DFT results

Compound; Symmetry; Theory; Remark; Result
Al2CuNi; P4/mmm; DFT (LDA); -; "unit cell volume 47.16 Å³; number of formula units Z 1"
TaBiO4; Cmcm; PET-MAD-S 1.6 (machine-learned potential); -; "volume of the conventional unit cell 422.3 Å³; number of atoms in the cell 24"
Au4MgAs2; R-3m; DFT-r2SCAN; -; volume of the conventional unit cell (hexagonal axes, 21 atoms) 536.1 Å³
Zn2HgCdS4; P3m1; TM; -; "cell volume 178.2 Å³; number of atoms in the cell 8"
C12H12O2S; P1; r2SCAN+rVV10; -; "unit cell volume 520.6 Å³; number of atoms in the cell 54"
cubic pyrochlore Nb2Cd2O7; -; DFT-r2SCAN; -; "cell volume 1121 Å³; number of formula units Z 8"
CuTh2; I4/mcm; DFT-r2SCAN; -; unit cell volume (12 atoms) 305.6 Å³
Heusler MnCo2Sb; Fm-3m; DFT (LDA); -; "cell volume 201.2 Å³; number of atoms in the cell 16; volume per atom 12.57 Å³"
SnSiGe8C2; Cm; PET-MAD-S 1.6 (machine-learned potential); -; "volume of the conventional unit cell (24 atoms) 466.5 Å³; volume per atom 19.44 Å³"
Zn5SnS3Se3; P3m1; DFT-PBE; -; "cell volume V 285.0 Å³; number of formula units Z 1"
HfPt; Pmma; DFT-PBEsol; -; "unit cell volume (4 atoms) 70.77 Å³; volume per atom 17.69 Å³"
AlTlPAs; P3m1; DFT-r2SCAN; -; conventional cell volume (4 atoms) 99.93 Å³
FeCo; Pmma; DFT-PBEsol; not the ground state; unit cell volume (4 atoms) 39.70 Å³
TaMgLaCaO6; Pc; DFT-r2SCAN; -; "cell volume 246.6 Å³; number of formula units Z 2"
MoLaN3; Pmc21; SevenNet-l3i5 (machine-learned potential); -; volume of the conventional unit cell (Z = 2) 145.6 Å³
SnPbCs2I6; P4/mmm; PET-MAD-S 1.6 (machine-learned potential); -; "unit cell volume 497.2 Å³; number of formula units Z 1"